orthorhombic Cs3AgSi4 (Pmmn); r2SCAN with spin–orbit coupling; spin splitting ΔEVB: 0.00 meV; valence-band spin-splitting constant: 0.00 eV Å; magnitude of the conduction-band spin splitting: 0.00 meV; spin-splitting coefficient α for conduction electrons: 0.00 eV Å
Rb3K2TlF6 (C2/m); r2SCAN with spin–orbit coupling; spin splitting ΔEVB: 0.00 meV; valence-band spin-splitting constant: 0.00 eV Å; magnitude of the conduction-band spin splitting: 0.00 meV; spin-splitting coefficient α for conduction electrons: 0.00 eV Å
monoclinic K2Cr2O7 (C2/c); r2SCAN with spin–orbit coupling; spin splitting ΔEVB: 0.00 meV; valence-band spin-splitting constant: 0.00 eV Å; magnitude of the conduction-band spin splitting: 0.00 meV; spin-splitting coefficient α for conduction electrons: 0.00 eV Å
monoclinic TlAcO3 (P21/m); r2SCAN with spin–orbit coupling; spin splitting ΔEVB: 0.00 meV; valence-band spin-splitting constant: 0.00 eV Å; magnitude of the conduction-band spin splitting: 0.00 meV; spin-splitting coefficient α for conduction electrons: 0.00 eV Å
trigonal Cs2YScSe4 (P-3m1); r2SCAN with spin–orbit coupling; spin splitting ΔEVB: 0.00 meV; valence-band spin-splitting constant: 0.00 eV Å; magnitude of the conduction-band spin splitting: 0.00 meV; spin-splitting coefficient α for conduction electrons: 0.00 eV Å
orthorhombic Ba2Pa(SH)S4 (Cmc21); r2SCAN with spin–orbit coupling; spin splitting ΔEVB: 0.00 meV; magnitude of the conduction-band spin splitting: 0.00 meV
tetragonal K7O2BrCl2 (I4/mmm); r2SCAN with spin–orbit coupling; spin splitting ΔEVB: 0.00 meV; valence-band spin-splitting constant: 0.00 eV Å; magnitude of the conduction-band spin splitting: 0.00 meV; spin-splitting coefficient α for conduction electrons: 0.00 eV Å
TlLaGeS4 (P21/m); r2SCAN with spin–orbit coupling; spin splitting ΔEVB: 0.00 meV; valence-band spin-splitting constant: 0.00 eV Å; magnitude of the conduction-band spin splitting: 0.00 meV; spin-splitting coefficient α for conduction electrons: 0.00 eV Å